RbSbO<sub>2</sub> (space group C2/c, #15) was studied in r2SCAN, where its density equals 4.71 g/cm³, its energy above competing phases equals -37 meV/atom and its cohesive energy equals 3.88 eV/atom.